| Compound | Symmetry | Functional | Result |
|---|---|---|---|
| AgBe4Cu5 | P4mm | r2SCAN meta-GGA | bulk modulus 146 GPa |
| P4SSc5 | I4/mmm | PET-OMAD-S (machine-learned potential) | cell volume per atom 17.9 Å³/atom |
| RbNaCdO2 | C2/c | r2SCAN meta-GGA | orientationally averaged effective hole mass (harmonic average) 1.408 m_0 |
| ScCu3 | R-3m | r2SCAN meta-GGA | Bader partial charge averaged over Sc sites 1.56 e; Bader partial charge averaged over Cu sites -0.52 e |